crystal	space group	system	functional	remark	result
Mo-Rh-Pt compound Mo₄RhPt₃	Amm2, no. 38	-	PET-OMat-S (machine-learned potential)	-	compression modulus 260 GPa
gamma-dinickel orthosilicate	-	temperature: 300	Boltzmann equation in the hybrid HSE06	without scattering by spins	average lattice thermal conductivity at room temperature from the Boltzmann transport equation (HSE06) 25.95 W m-1 K-1; smallest principal value of the lattice thermal conductivity tensor at room temperature (HSE06) 26.0 W m-1 K-1; κph anisotropy ratio (max/min, 300 K, HSE06-BTE) 1.00
C₁₄H₁₀ClNO₂	P1̄, no. 2	-	r2SCAN+rVV10	-	electron density-of-states effective mass 6.4 m_0; CB effective density of states at room temperature 4e+20 per cm³; splitting between the lowest and second-lowest conduction bands 0.04 eV; hole effective mass 11 m_0; density-of-states mass md* for holes 9.6 m_0; Nv at room temperature 7.5e+20 per cm³
B₄O₅F₂	C2/m, no. 12	-	r2SCAN+rVV10 shifted to the HSE06 gap	-	long-wavelength limit of the optical refractive index n∞ 1.49; ε∞ 2.21; n(589 nm) 1.50; birefringence in the long-wavelength limit 0.149; optical anisotropy Δn (589 nm) 0.155; Vd 81
Na₉ZnMn₂O₃F₉	R3m, no. 160	-	r2SCAN+U	-	ρ_calc 3.36 g/cc; E_hull (compound itself excluded from the hull) 23 meV per atom
Ba-Au-Sn compound Ba₃Au₂Sn₄	C2/m, no. 12	-	r2SCAN	-	number of electrons in occupied 5p states per Ba atom 6.0; Ba 5p-band center vs. EF (occupied states) -13.85 eV; number of electrons in occupied 5d states per Au atom 9.7; Au 5d-band center vs. EF (occupied states) -4.52 eV; number of electrons in occupied 5s states per Sn atom 1.6; Sn 5s-band center vs. EF (occupied states) -7.20 eV
barium nickel oxide (Ba₂NiO₄)	I4/mmm, no. 139	-	r2SCAN	-	cell volume per atom 14.6 Å³ per atom
Ti₃ZnC₂ MAX phase (0001)	-	-	RPBE	-	DFT (RPBE) adsorption energy for O* -3.06 eV